First-principles data

hexagonal InLaPd (#189) was studied in DFT-r2SCAN, where its Pd–In nearest-neighbor distance equals 2.82 angstrom and its La–Pd nearest-neighbor distance equals 3.13 angstrom.

Within r2SCAN+rVV10, Sr2YAgSe4 (P2/m) is found to have an Y–Se nearest-neighbor distance of 2.87 angstrom, an Ag–Se nearest-neighbor distance of 2.93 angstrom and a Sr–Se nearest-neighbor distance of 3.03 angstrom.

Within DFT-r2SCAN, triclinic Ni13Pt2 (#2) is found to have a shortest Ni–Ni distance of 2.42 angstrom and a Ni–Pt nearest-neighbor distance of 2.48 angstrom.

orthorhombic In4Ni2Tm5 (#55) was studied in DFT-r2SCAN, where its Tm–Ni nearest-neighbor distance equals 2.69 angstrom, its Ni–In nearest-neighbor distance equals 2.80 angstrom and its Tm–In nearest-neighbor distance equals 3.10 angstrom.

trigonal Cd2Cs3H8Rb (#164) was studied in DFT-r2SCAN, where its Cd–H nearest-neighbor distance equals 1.79 angstrom, its Rb–H nearest-neighbor distance equals 2.73 angstrom and its Cs–H nearest-neighbor distance equals 2.92 angstrom.

Within r2SCAN+rVV10, CsCd2Cl5 (Cmcm) is found to have a Cd–Cl nearest-neighbor distance of 2.56 angstrom and a Cs–Cl nearest-neighbor distance of 3.35 angstrom.

cubic EuNaPd4 (#216) was studied in DFT-r2SCAN, where its shortest Pd–Pd distance equals 2.70 angstrom, its Eu–Pd nearest-neighbor distance equals 3.17 angstrom and its Na–Pd nearest-neighbor distance equals 3.17 angstrom.

tetragonal F7RbTl2Zn2 (#139) was studied in DFT-r2SCAN, where its Zn–F nearest-neighbor distance equals 1.99 angstrom, its Rb–F nearest-neighbor distance equals 2.90 angstrom and its Tl–F nearest-neighbor distance equals 2.90 angstrom.

Within DFT-r2SCAN, rhombohedral Co3U (#166) is found to have a shortest Co–Co distance of 2.38 angstrom and a U–Co nearest-neighbor distance of 2.76 angstrom.

orthorhombic Al4CuRhSc2 (#38) was studied in DFT-r2SCAN, where its Cu–Al nearest-neighbor distance equals 2.47 angstrom, its Rh–Al nearest-neighbor distance equals 2.51 angstrom, its Sc–Rh nearest-neighbor distance equals 2.69 angstrom and its Sc–Cu nearest-neighbor distance equals 2.71 angstrom.

tetragonal Co4TaZn3 (#139) was studied in DFT-r2SCAN, where its Co–Zn nearest-neighbor distance equals 2.49 angstrom and its Ta–Co nearest-neighbor distance equals 2.54 angstrom.

orthorhombic Al4PdY (#63) was studied in DFT-r2SCAN, where its Pd–Al nearest-neighbor distance equals 2.42 angstrom, its shortest Al–Al distance equals 2.66 angstrom and its Y–Al nearest-neighbor distance equals 2.94 angstrom.

Within DFT-r2SCAN, ScCoSi3 (Cmmm) is found to have a Co–Si nearest-neighbor distance of 2.17 angstrom and a Sc–Si nearest-neighbor distance of 2.87 angstrom.

orthorhombic Ba4Bi8In (#25) was studied in r2SCAN+rVV10, where its In–Bi nearest-neighbor distance equals 3.00 angstrom, its shortest Bi–Bi distance equals 3.15 angstrom, its Ba–Bi nearest-neighbor distance equals 3.54 angstrom and its Ba–In nearest-neighbor distance equals 3.77 angstrom.

Within DFT-r2SCAN, orthorhombic C2CoTm (#38) is found to have a shortest C–C distance of 1.38 angstrom, a Co–C nearest-neighbor distance of 1.91 angstrom and a Tm–C nearest-neighbor distance of 2.58 angstrom.

orthorhombic GaMgRb2Sb2 (#72) was studied in r2SCAN+rVV10, where its Ga–Sb nearest-neighbor distance equals 2.89 angstrom, its Mg–Sb nearest-neighbor distance equals 2.91 angstrom and its Rb–Sb nearest-neighbor distance equals 3.65 angstrom.

cubic Br12Cs4LiMn3 (#229) was studied in r2SCAN+U+rVV10, where its Mn–Br nearest-neighbor distance equals 2.59 angstrom, its Li–Br nearest-neighbor distance equals 2.76 angstrom and its Cs–Br nearest-neighbor distance equals 3.78 angstrom.

Ti3Al (Pmmn) was studied in DFT-r2SCAN, where its shortest Ti–Ti distance equals 2.77 angstrom and its Ti–Al nearest-neighbor distance equals 2.80 angstrom.

orthorhombic Ga8Rh3Tm3 (#71) was studied in DFT-r2SCAN, where its shortest Ga–Ga distance equals 2.51 angstrom, its Rh–Ga nearest-neighbor distance equals 2.53 angstrom, its Tm–Rh nearest-neighbor distance equals 2.91 angstrom and its Tm–Ga nearest-neighbor distance equals 3.00 angstrom.

tetragonal MgSc9Zr2 (#123) was studied in DFT-r2SCAN, where its shortest Sc–Sc distance equals 3.19 angstrom, its Sc–Zr nearest-neighbor distance equals 3.21 angstrom and its Sc–Mg nearest-neighbor distance equals 3.28 angstrom.

tetragonal Ag6Ga2Y (#123) was studied in DFT-r2SCAN, where its shortest Ga–Ga distance equals 2.39 angstrom, its Ag–Ga nearest-neighbor distance equals 2.61 angstrom, its shortest Ag–Ag distance equals 2.90 angstrom and its Y–Ga nearest-neighbor distance equals 3.19 angstrom.

Within DFT-r2SCAN, tetragonal CoNi6Ta (#123) is found to have a shortest Ni–Ni distance of 2.48 angstrom, a Co–Ni nearest-neighbor distance of 2.49 angstrom and a Ta–Ni nearest-neighbor distance of 2.53 angstrom.

Within DFT-r2SCAN, tetragonal Mg5Pd (#123) is found to have a Mg–Pd nearest-neighbor distance of 2.73 angstrom and a shortest Mg–Mg distance of 2.96 angstrom.

Within r2SCAN+U, monoclinic Ag3Br2Cl6U (#12) is found to have a U–Cl nearest-neighbor distance of 2.54 angstrom and an Ag–Br nearest-neighbor distance of 2.62 angstrom.